Calculated properties

r²SCAN predicts that La6Sn3O2 [I4/mmm, tetragonal] has a calculated band gap with spin-orbit coupling of 0.00 eV.
HSE06 gives BaSrB2F10 [Imm2, orthorhombic] a calculated smallest direct gap of 9.143 eV.
r2SCAN+U predicts that Cu2AlCrO4 [P-3m1, trigonal] (T = 300 K) has a lattice thermal conductivity of 54 W/(m K), an isotopically pure lattice thermal conductivity of 55 W/(m K), a lattice thermal conductivity in 100 nm grains of 25 W/(m K), a lattice thermal diffusivity of 19 mm²/s, an isochoric heat capacity of 2.90 MJ/(m³ K) and a heat capacity weighted anharmonic linewidth percent of frequency of 1.2.
r²SCAN predicts that La2Pd5Cu5 [Pmmm] has a volume of 16.9 Å³ per atom.
r²SCAN predicts that the Mössbauer hyperfine parameters of 193Ir in Mg2IrH5 [I4mm, tetragonal] has an isomer shift against Ir metal (Ir) of 0.44 mm/s.
r²SCAN gives GaAl2NP2 [Imm2] a bulk modulus of 109 GPa.
r²SCAN gives BaSr3Ca4 [Pmn21] an electrons per atom (filled shells, Ba 5p) of 6.0 and a band centre from the Fermi level (filled shells, Ba 5p) of -14.51 eV.
r2SCAN+rVV10 with HSE06 band edges predicts that the PbClF(001) [P4/nmm]/BaTiO3(100) [P4mm] interface has a valence offset (film less substrate) of -1.31 eV and a conduction offset (film less substrate) of -0.311 eV.
r2SCAN+rVV10 gives PdRh2Te6 [P-31m, trigonal] a permittivity at 633 nm (ε1) of -3.9 and a permittivity at 633 nm (ε2) of 24.
r²SCAN gives YInSn2 [I4/mmm, tetragonal] a field gradient Vzz (Sn) of -11.2 ×10²¹ V/m² and a field gradient's asymmetry (Sn) of 0.00.
r²SCAN predicts that a random solid solution of Hf0.75Ti0.25Si2 [Cmcm, orthorhombic] has a mixing energy of 12.5 meV/atom, an interaction parameter of 0.199 eV per shared site, a density of 7.11 g/cm³ and a volume above Vegard's law of 0.4 %.
r2SCAN+rVV10 predicts that the TaN(11-20) [P-62m]/BaTiO3(100) [Amm2] interface has a shortest distance across of 1.88 Å.
r2SCAN+rVV10 gives Gd2TeI2 [R-3m, rhombohedral] a field gradient Vzz (I) of 1.50 ×10²¹ V/m², a field gradient's asymmetry (I) of 0.24, a quadrupole coupling size (I) of 25.0 MHz and a highest NQR line (I) of 7.42 MHz.
r2SCAN+rVV10 predicts that melt-quenched amorphous Bi0.68Ga0.22Pb0.1O1.45 (remark: a learned potential made the glass) has a density of 7.71 g/cm³.
LDA predicts that a neutral tin-site vacancy (V_Sn) in a sheet of Sn3S4Se2 (supercell of 36 atoms) (remark: doubtful) has an ionization potential of 5.97 eV.
r2SCAN+rVV10 gives HgGeS [Pmmn, orthorhombic] (remark: only rough, in a semimetal) a ratio of the second-greatest to the greatest of the three principal plasma energies of 0.80.
r²SCAN predicts that In3S4 [Fd-3m] (at 300 K) has a median free path (heat carriers) of 4.7 nm, a median speed (heat carriers) of 1.5 km/s and a median lifetime (heat carriers) of 2.9 ps.
HSE06 predicts that P-4m2 AlGaAs2(001) [zincblende (100)] on I-42d ZnSiAs2(100), fit 4 (remark: not checked against measurements) has a valence offset (film less substrate) of -0.10 eV and a conduction offset (film less substrate) of -0.03 eV.
r²SCAN predicts that BiAsO [P21/m, monoclinic] has a shear modulus of 21 GPa and a Young's modulus of 55 GPa.
r2SCAN+rVV10 with HSE06 band edges gives a tellurium-site vacancy (V_Te) in Ga2TeS2 [I41md, tetragonal] (in the growth limit that most favours this defect) (remark: further charges may be stable) a formation energy with Fermi level in mid gap of 2.11 eV.
r2SCAN+rVV10 gives R-3m KLuS2(10-14) on P4mm BaTiO3(210) a work of separation of 1.55 J/m², a shortest distance across of 2.20 Å and an interface dipole of 0.322 eV.
r²SCAN predicts that LiSiBO4 [I-4, tetragonal] has a mean on site force constant (Li) of 60 N/m, a mean on site force constant (Si) of 765 N/m, a mean on site force constant (B) of 509 N/m and a mean on site force constant (O) of 393 N/m.
r²SCAN gives Mn3Pt [P63/mmc] an absorption of a small sphere in water (400 to 700 nm) of 12 μm²/μm³ and an absorption of a small sphere in water (700 to 1350 nm) of 5.0 μm²/μm³.
r2SCAN+rVV10 gives Hf3MoAs6 [P21/m, monoclinic] an energy of formation of -0.69 eV per atom.